Simulation summary

CaSc2Ga4 intermetallic (No. 71) was studied in r²SCAN, where its elastic constant (C11) equals 56.4 GPa, its elastic constant (C12) equals 56.6 GPa, its elastic constant (C13) equals 52.9 GPa, its elastic constant (C22) equals 150 GPa, its elastic constant (C23) equals 26.9 GPa and its elastic constant (C33) equals 165 GPa.